crystal  space group  theory  calculated band gap [eV]
TiGeO₄  Pmc2₁  evGW0@PBEsol  5.85
Fe2PtO  C2  r2SCAN  0.00